hexagonal K1 Pt5 in P6/mmm was studied in r²SCAN, where its formation energy equals -0.1 eV per atom. Within r²SCAN, La2V2Ge3 in Cmcm is found to have a formation energy of -0.6 eV per atom. Within r²SCAN, monoclinic Ag3 Mg2 O16 P5 in P2/c is found to have a formation energy of -2.2 eV per atom. monoclinic Cu2 Hg1 Se1 Sn1 Te3 in Cm was studied in PBEsol, where its formation energy equals -0.2 eV per atom. Within LDA, Pb2SeS in P4/mmm is found to have a formation energy of -0.6 eV per atom. Within r²SCAN+rVV10, InTaOI4 in C2 is found to have a formation energy of -1.1 eV per atom. cubic Pd3 Te4 in Fd3̄m was studied in r²SCAN+rVV10, where its formation energy equals -0.3 eV per atom. A random alloy of Mo3Ge0.25Ga0.75 in Pm-3n was studied in r²SCAN, where its formation energy equals -0.2 eV per atom. A nanosheet of Ga3 Se4 Te2 Tl3 was studied in rSCAN (remark: doubtful: it includes the strain energy of another functional's geometry), where its formation energy equals -0.4 eV per atom. monoclinic Ba2 Ce1 O6 Y1 in P2₁/c was studied in r²SCAN, where its formation energy equals -3.2 eV per atom. tetragonal K1 Na2 Rb1 Se2 in P4mm was studied in PBEsol, where its formation energy equals -1.1 eV per atom. cubic Cs1 H6 K1 Si1 in F4̄3m was studied in HSE06, where its formation energy equals -0.2 eV per atom.